DFT results

Calculations on Fe7NiN2 in C2/m with r²SCAN yield a unit-cell volume (20 atoms) of 214.4 Å³ and a volume per atom of 10.72 Å³.